Computed values

## calcium scandium tungsten oxide (Ca$_{2}$ScWO$_{6}$) (P2$_{1}$/c, #14)
r2SCAN+U results
vibrational free energy (50 K): 62 meV/atom
vibrational free energy (100 K): 61 meV/atom
vibrational free energy (200 K): 52 meV/atom
vibrational free energy (298 K): 36 meV/atom
vibrational free energy (600 K): -52 meV/atom
vibrational free energy (1000 K): -225 meV/atom